We ran a learned potential, on slabs that it relaxed and DFT didn't on PtSrSb (P6̄m2) and found that its average surface energy of the equilibrium crystal shape from slabs relaxed with a machine-learned potential rather than DFT is 0.94 J m-2, its fractional contribution of the dominant facet family to the Wulff surface area, using MLFF-relaxed rather than DFT-relaxed slabs is 58 %, its equilibrium morphology flatness from MLFF-optimised slabs without DFT re-optimisation is 1.06, its equilibrium morphology elongation (slabs optimised with an ML potential, not with DFT) is 1 and its sphericity of the equilibrium crystal shape from slabs relaxed with a machine-learning potential rather than DFT is 0.95.
We ran a learned potential, on slabs that it relaxed and DFT didn't on CoSrSi (P4/nmm) and found that its average surface energy of the equilibrium crystal shape from slabs relaxed with a machine-learned potential rather than DFT is 0.78 J m-2, its fractional contribution of the dominant facet family to the Wulff surface area, using MLFF-relaxed rather than DFT-relaxed slabs is 50 %, its equilibrium morphology flatness from MLFF-optimised slabs without DFT re-optimisation is 2.71, its equilibrium morphology elongation (slabs optimised with an ML potential, not with DFT) is 1 and its sphericity of the equilibrium crystal shape from slabs relaxed with a machine-learning potential rather than DFT is 0.81.
We ran a learned potential, on slabs that it relaxed and DFT didn't on NiLaO₃ (Pbcm) and found that its average surface energy of the equilibrium crystal shape from slabs relaxed with a machine-learned potential rather than DFT is 0.98 J m-2, its fractional contribution of the dominant facet family to the Wulff surface area, using MLFF-relaxed rather than DFT-relaxed slabs is 65 %, its equilibrium morphology flatness from MLFF-optimised slabs without DFT re-optimisation is 1.25, its equilibrium morphology elongation (slabs optimised with an ML potential, not with DFT) is 1.16 and its sphericity of the equilibrium crystal shape from slabs relaxed with a machine-learning potential rather than DFT is 0.90.